First-principles data

Q: What does phonons alone in PBEsol, with the spins held in order, at 300 K give for Mn₂Co₄GeSi (space group Amm2)?
A: The phonon-limited electron MFP at 300 K is 10.9 nm and the electron-phonon resistivity ρ_e-ph at T = 300 K is 16.38 μΩ-cm.